DFT results

[r2SCAN] BaYAuSi3 [Fmmm]: nearest neighbours (Si–Si) = 2.30 Å, nearest neighbours (Au–Si) = 2.43 Å, nearest neighbours (Y–Si) = 3.14 Å, nearest neighbours (Ba–Au) = 3.35 Å
[HSE12s] tetragonal SnZr2 [#129], using the Zr2Ge cell parameters: calculated band gap = 0.00 eV
[r2SCAN+rVV10 with HSE06 band edges] tin dioxide (110) [P4_2/mnm]/rubidium chloride (100) [Fm-3m]: valence offset (film less substrate) = 0.28 eV, conduction offset (film less substrate) = -3.16 eV
[PET-OMat-S (machine-learned potential)] hexagonal InNi3 [#194], uniaxial strain ∥ [0001]: -0.8%: volume = 13.0 Å³ per atom
[HSE06+D3] monoclinic C6H14N2 [#14], +1.5% (001) biaxial strain: calculated band gap = 5.78 eV
[r2SCAN] tetragonal ZnIr2Fe [#123]: sizes of spin moments (with spin-orbit coupling, Fe) = 3.39 μB, sizes of spin moments (with spin-orbit coupling, Ir) = 0.52 μB, net spin moment (with spin-orbit coupling) = 4.38 μB per formula unit
[r2SCAN+rVV10] monoclinic HgFrSbTe3 [#11]: field gradient Vzz (Fr) = -8.11 ×10²¹ V/m², field gradient's asymmetry (Fr) = 0.51, field gradient Vzz (Sb) = -9.31 ×10²¹ V/m², field gradient's asymmetry (Sb) = 0.16, quadrupole coupling size (Sb) = 122 MHz, highest NQR line (Sb) = 36.5 MHz
[r2SCAN] monoclinic InZn2AsO6 [#15]: shear modulus = 58.4 GPa, Young's modulus = 156 GPa, Poisson ratio = 0.34, density = 6.12 g/cm³, hydrostatic bulk modulus = 156 GPa, universal anisotropy index = 1.6
[BEEF-vdW] Au2ZnSnS3Te [Cm]: volume = 26.7 Å³ per atom
[r2SCAN+rVV10 with HSE06 band edges] ruthenium(10-10) [P6_3/mmc] on an iron diarsenide (010) [Pnnm] substrate (remark: this method failed a lab check: a barrier's change between two metals on one substrate): electron barrier = 0.38 eV, hole barrier = 0.94 eV
[r2SCAN] orthorhombic RhPdAgO4 [#74], at T = 600 K: frequency below which heat is carried in 100 nm grains (50%) = 164 cm-1, frequency below which heat is carried in 100 nm grains (90%) = 325 cm-1
[r2SCAN + spin-orbit coupling] hR3-calcium disilicide, p-type conduction (remark: The undoped crystal's own electrons and holes change the coefficient by 10 μV/K or more up to 10²⁰ per cm³ at 300 K, up to 10²¹ at 600 K and up to 10²¹ at 900 K, and the second set's often at heavier doping and lower temperature too. Those values, of which some even have their sign reversed, hang on the overlap, and on giving electrons and holes the same relaxation time. r2SCAN can close a real gap): Seebeck coefficient at 600 K (doping 1e+18 per cm³) = -53 μV/K, Seebeck coefficient at 600 K (doping 1e+19 per cm³) = -53 μV/K, Seebeck coefficient at 600 K (doping 1e+20 per cm³) = -51 μV/K, Seebeck coefficient at 600 K (doping 1e+21 per cm³) = 7 μV/K
[r2SCAN] monoclinic Pd3Sb2Se2 [#12]: plasma frequency = 3.49 eV, rms Fermi velocity = 5.92 ×10⁵ m/s, resistivity times mean free path = 25.2 ×10⁻¹⁶ Ω m², lowest plasma frequency = 2.92 eV, highest plasma frequency = 3.94 eV, resistivity times mean free path along best axis = 20.6 ×10⁻¹⁶ Ω m²
[HSE06] HfZrO4 [Pc], Al on Zr's site next to Al on Zr's site, an ordered alloy: binding energy (positive if they attract) (Fermi level at mid-gap) = 0.15 eV, binding energy (positive if they attract) (Fermi level at the conduction band's bottom) = 0.15 eV
[r2SCAN] monoclinic Ti3TaP4 [#5], under 8 GPa pressure: longest distance from P to its first shell of neighbours = 2.517 Å, change in volume = -4.506 %
[r2SCAN+U] monoclinic NpCoBaO5 [#15]: volume = 16.2 Å³ per atom